Calculations on Cu3 O4 Sr1 (space group Cmmm) with PBEsol+DMFT yield a max. long-lived d moment (PM state) of 0.470 μ_B, a maximum short-time (τ = 0) d-shell moment of 0.910 μ_B and a quasiparticle mass enhancement 1/Z of 3.398.

Calculations on Cl4 Na1 Ni1 (space group P1̄) with r2SCAN+U+rVV10 yield a magnetic moment per atom of 0.00 μB per atom.

Calculations on Zr4GaC2S (space group P-6m2) with r²SCAN yield an elastic constant C11 of 300 GPa, an elastic constant C12 of 76.8 GPa, an elastic constant C13 of 82.2 GPa, an elastic constant C33 of 271 GPa and an elastic constant C44 of 110 GPa.

With r2SCAN+rVV10, we obtain for Sb1 Tm3 (space group P4₂/n) an elastic constant C16 of -0.8 GPa.

Calculations on Hf1 Mg1 Sc2 (space group P4/mmm) with r²SCAN yield a Vzz at the Sc nucleus of 0.05 ×10²¹ V/m², a Sc quadrupolar asymmetry parameter ηQ of 0.00, a magnitude of the Sc quadrupole coupling constant of 0.280 MHz, a highest-frequency Sc NQR line of 0.060 MHz, a Vzz at the Mg nucleus of -0.32 ×10²¹ V/m² and a Mg quadrupolar asymmetry parameter ηQ of 0.00.

With r²SCAN, we obtain for Bi2 Pd9 Y1 (space group P4/mmm) a formation energy of -0.45 eV/atom.

With r²SCAN, we obtain for C4 N5 Rb1 (space group P2₁/c) a VB1–VB2 splitting of 0.00 eV.

Calculations on Zr5Si4 (space group P41212) (at 300 K) with r²SCAN (remark: metallic, and in good metals electrons carry most of the heat; the lattice part leaves out scattering by electrons, so may be too high) yield a carrier thermal conductivity at 300 K according to the Wiedemann–Franz law of 8.9 W/m-K, an intragranular κ_lat along the a axis (grain size 100 nm) of 4.1 W/m-K, a lattice thermal conductivity κL of an individual 100 nm crystallite along the b axis of 4.1 W/m-K and an intragranular κ_lat along the c axis (grain size 100 nm) of 3.4 W/m-K.

Calculations on O1 Ti12 Zr6 (space group R3̄m) with r²SCAN yield a L* value of 82, an a* (CIELAB colour) of 0.00, a b* coordinate in CIELAB colour space of 2 and a chroma (C*ab) of 2.

With HSE, we obtain for La4CuZnRh2O12 (space group P-1) a calculated minimum vertical gap between the valence and conduction bands of 1.01 eV.

With r²SCAN, we obtain for Ir3 Ni1 (space group C2/m) an interband part of Im ε(ω) at a photon energy of 3 eV of 19 and an interband part of Im ε(ω) at a photon energy of 5 eV of 6.7.

With HSE, we obtain for Ag1 Cl6 K1 Te1 (space group P312) a calculated energy band gap of 3.66 eV.

With r2SCAN+rVV10, we obtain for Ag2 Mg1 Si1 Te4 (space group I4̄2m) a ratio of bulk modulus to shear modulus of 3.42, a longitudinal sound velocity vL of 3.50 km s⁻¹, a speed of sound (transverse waves) of 1.61 km s⁻¹, a mean sound velocity vm of 1.81 km s⁻¹, a TD of 172 K and a minimum lattice contribution to the thermal conductivity of 0.38 W/m-K.

Calculations on Fe1 La1 O6 Pb1 Sn1 (space group Pc) with r²SCAN (remark: not the ground state) yield a magnetic moment per atom of 0.50 μB per atom.

With PBEsol+DMFT at 600 K with a fixed double counting, we obtain for spinel ZnCr₂Se₄ (double counting: fixed, bands: pbesol, kelvin: 600) a magnetic-ion contribution to the states at the poorer edge of the DMFT gap (0 if there is no gap or a wide band sets it) of 16 %.

With r2SCAN+rVV10, we obtain for Mo1 Sb1 Ta1 (space group P4/nmm) a real permittivity ε′ at 633 nm of 9.2 and an absorptive part ε2 of the complex permittivity for 633 nm light of 31.